DFT results

Ti6O (No. 162) | PET-OMAD-S (machine-learned potential) | conventional cell volume 103.6 Å³ | number of formula units Z 1 | volume per atom 14.79 Å³
AgGaS2 (AGS) (No. 160) | PET-OMAD-S (machine-learned potential) | unit-cell volume (hexagonal axes) 223.1 Å³ | number of formula units Z 3
NaLiMg3Zn3Be4Sc2Se14 (No. 6) | HSEsol | volume of the conventional unit cell (28 atoms) 573.2 Å³
C6N4 (P21/c) | HSE06+D3(BJ) | unit cell volume 311.6 Å³ | number of atoms in the cell 20
Ge6S2Te3Se (Cm) | DFT-PBEsol | volume of the conventional unit cell (Z = 2) 560.1 Å³
Ga2C (P-1) | DFT-r2SCAN | cell volume (72 atoms) 1150 Å³
Ca2Ga(CN2)2N (No. 160) | DFT-r2SCAN | unit cell volume (hexagonal axes, Z = 3) 401.7 Å³ | volume per atom 13.39 Å³
SrCaZnBi2 (Cmc21) | DFT-PBEsol | unit cell volume 604.6 Å³ | number of formula units Z 4
Cs2PaUO6 (No. 225) | r2SCAN+U | unit cell volume 686.0 Å³ | number of formula units Z 4 | volume per atom 17.15 Å³
Ba3ZnN2O (No. 123) | revM06 | unit cell volume 156.8 Å³ | number of formula units Z 1
Cd3Pr (No. 225) | MACE-MPA-0 (machine-learned potential) (remark: not the ground state) | unit-cell volume 393.6 Å³ | number of formula units Z 4
TaWN (No. 156) | RPBE | unit-cell volume (Z = 1) 39.38 Å³ | volume per atom 13.13 Å³